Computed values

Calculations on ordered Cs0.5K0.5EuBi [P4mm] with r2SCAN+rVV10 shifted to the HSE06 gap yield a computed onset–gap separation (E_onset − E_gap) of 0.19 eV, a direct absorption onset at α = 10 μm⁻¹ of 1.73 eV, a direct contribution to the absorption coefficient at 589 nm of 6.9 per μm and a η_max of an ideal 0.5 μm thick solar cell (direct transitions only) of 26.8 %.
With r2SCAN, we obtain for Ca2Cu2Al [C2/c] a hyperbolic window width of 0.00 eV and an average imaginary part of the interband relative permittivity (800–2500 nm) of 42.
Calculations on CoGe2 [Cmce] (at 600 K) with r2SCAN yield a median mean free path Λ of thermal energy carriers of 12 nm, a thermal-conductivity-weighted median phonon group velocity of 2.9 km s⁻¹ and a median phonon lifetime (heat-carrying modes) of 3.4 ps.
Calculations on orthorhombic PrGaO3 with r2SCAN yield a r2SCAN electronic dielectric constant of 4.52.
Calculations on Ge3F8 [P2_1/c] with r2SCAN+rVV10 yield an rms displacement of Ge along the a axis at 298 K of 0.118 Å, a r.m.s. amplitude of vibration of germanium parallel to the b axis at 298 K of 0.118 Å, a r.m.s. amplitude of thermal vibration of Ge along the c-axis at T = 298 K of 0.114 Å, an rms displacement of F along the a axis at 298 K of 0.140 Å, a r.m.s. amplitude of vibration of fluorine parallel to the b axis at 298 K of 0.128 Å and a r.m.s. amplitude of thermal vibration of F along the c-axis at T = 298 K of 0.136 Å.
With r2SCAN+rVV10, we obtain for a magnesium oxide (100)/lithium arsenide (10-11) stack a work per unit area to separate the interface into two free surfaces of 0.876 J m⁻², a shortest interatomic distance across the interface of 1.90 Å and an interfacial dipole of -0.111 eV.
Calculations on a missing sulfur atom (VS) in InSb2S4Cl [C2/m] (site 4i at 0.04 0 0.22) with r2SCAN+rVV10 with HSE06 band edges (remark: further charges may be stable) yield a ZPL energy for hole capture by the -2 charge state of 1.20 eV, a reorganization energy for hole capture by the q = -2 defect of 0.57 eV, an average vibrational quantum for hole capture by a center of charge -2 of 15 meV, a HR factor S, lower limit (h⁺ capture, charge state -2) of 37.9, a classical nonradiative hole-trapping barrier (defect charge -2 before capture) of 0.18 eV and an Eem (radiative h⁺ capture, initial charge -2) of 0.63 eV.
Calculations on C4H2Cl2N2S [P2_1/c] with r2SCAN+rVV10 yield a ΔE_hull of 357 meV per atom, a cohesive energy (E_coh) of 4.53 eV/atom and a density ρ of 1.94 g/cm^3.
With GLLB-SC, we obtain for sphalerite-type CdSe (-1.6% uniaxial strain along [111]) a computed energy band gap of 1.32 eV. In the lab, unstrained CdSe (sphalerite, F-43m) shows a band gap of 1.7 eV (300 K, direct).
With HSE12s, we obtain for LaTaO4 [I41/a] a computed lowest direct bandgap of 6.674 eV.
With r2SCANh, we obtain for CsRb11(OCN)12 [C2] a volume per atom of 18.4 Å3/atom.
With r2SCAN+rVV10, we obtain for NbBr4 [C2/m] an effective hole mass parallel to b of 7.2 m_0 and an effective mass of holes in the a direction of 30 m_0.
With PBEsol+DMFT, we obtain for CdRh2Se4 [C2/m] a long-time d-shell moment in the paramagnet (maximum over sites) of 0.039 μB and a max. instantaneous d moment of 1.177 μB.
With HSE06, we obtain for lanthanum substituting for barium (LaBa) in Ba(AsF6)F [P-1] a (+/−) thermodynamic transition level above the valence band edge of 4.24 eV and a (+/−) thermodynamic transition level below the conduction band edge of 2.15 eV.
With HSE06+D3, we obtain for AlCl3 [R-3] (at 3 GPa) a lowest q = 0 optical phonon frequency ν_opt (minus sign if imaginary) of 127.4 cm^-1.
With r2SCAN, we obtain for 99Ru Mössbauer spectroscopy of Ra2InRuO6 [Fm-3m] a Ru isomer shift relative to Ru metal of -0.04 mm/s, a quadrupolar coupling constant at the Ru nucleus of 0.00 mm/s, a ruthenium electric field gradient (Vzz) of 0.028 ×10²¹ V/m² and an EFG asymmetry parameter η at the Ru site of 0.00.
With r2SCAN+U, we obtain for the (20-1) surface plane of double perovskite Sr2NiTeO6 [C2/m] (a half-occupied layer of Ni termination above SrO2, from the bulk band edges) a surface ionization potential (IP) of 5.32 eV.
Calculations on Hf7GaO [P3m1] with Meep, on r2SCAN yield a wire-grid polarizer extinction ratio at 248 nm of 25.0 dB and a wire-grid transmittance T at λ = 248 nm of 45 %.
With r2SCAN shifted to the HSE06 gap, we obtain for LiAuCl4 [C2/c] a direct absorption onset at α = 1 μm⁻¹ of 3.18 eV, a computed onset–gap separation (E_onset − E_gap) of 0.11 eV, a direct absorption onset at α = 10 μm⁻¹ of 3.51 eV, a direct contribution to the absorption coefficient at 589 nm of 0.00 per μm and a η_max of an ideal 0.5 μm thick solar cell (direct transitions only) of 2.8 %.
Calculations on In2Ru2O7 [Fd-3m] with r2SCAN shifted to the HSE06 gap yield a static refractive index n(0) of 2.74, an electronic part of the relative permittivity (εel) of 7.48, a real refractive index (589 nm) of 3.61, a direct absorption onset at α = 1 μm⁻¹ of 1.91 eV, a computed onset–gap separation (E_onset − E_gap) of 0.32 eV and a direct absorption onset at α = 10 μm⁻¹ of 2.11 eV.
Calculations on YAg3 [Pmmn] (no spin) with r2SCAN yield a ΔHf of -0.25 eV/atom.
With r2SCAN, we obtain for Pt3InC [Pm-3m] a computed energy band gap of 0.00 eV.
With rVV10, we obtain for a free-standing 2D crystal of AsP [P2_1/m] (4 layers) a cleaving energy of 0.41 J m⁻².
With r2SCAN, we obtain for YHf3 [P6_3/mmc] a 450 nm reflectance of 55 %, a 550 nm reflectance of 55 %, a 633 nm reflectance of 55 % and a 650 nm reflectance of 54 %.
With r2SCAN, we obtain for Ba2In2O5 [Ima2] an electronic part of the relative permittivity (εel) of 4.16, an ε_ion of 10.1, a refractive index n of 2.04, a n_max − n_min of 0.082, a below-gap reflectance of 0.117 and an electronic part of the polarisability (αel) of 18.8 Å³ per formula unit.
Calculations on NaLaS2 [R-3m] with r2SCAN+rVV10 shifted to the HSE06 gap yield an ordinary refractive index at 589 nm of 2.38 and a c-axis refractive index at 589 nm of 2.24.
With HSE06, we obtain for I-42d CuInS2(110) on P-4m2 InGaP2(112) [zincblende (110)], fit 2 (remark: not checked against measurements) an Ev(CuInS2) - Ev(InGaP2) of -0.06 eV and an Ec(CuInS2) - Ec(InGaP2) of -0.66 eV.
With r2SCAN, we obtain for KY(CO3)2 [C2/c] an electron DOS effective mass of 1.4 m_0, a NC (300 K) of 4.2e+19 cm^-3, a CB1–CB2 separation of 0.25 eV, an effective mass of a hole (m*h) of 3.3 m_0, a hole DOS effective mass of 4.3 m_0 and a VB effective density of states at 300 K of 2.2e+20 cm^-3.
With r2SCAN+rVV10 with HSE06 band edges, we obtain for iodine substituting for tellurium (I_Te) in sulvanite-type Cu3VTe4 [P-43m] (in the growth that favours it most) (remark: further charges may be stable) a defect formation energy E^f for a mid-gap Fermi level of 1.27 eV.
Calculations on Hg2CdS3 [Cc] with r2SCAN+rVV10 yield a shortest Cd–S bond length of 2.53 Å and a shortest Hg–S bond length of 2.55 Å.
Calculations on Ni2SiO4 [Fd-3m] with r2SCAN (remark: doubtful: two programs disagree under PBEsol) yield a computed energy band gap of 2.32 eV.
With r2SCAN, we obtain for ZrSn2O6 [P-31m] an oxygen electric field gradient (Vzz) of -7.97 ×10²¹ V/m², an EFG asymmetry parameter η at the O site of 0.10, an absolute value of eQV_zz/h at the oxygen nucleus of 4.93 MHz and a highest O NQR frequency of 1.48 MHz.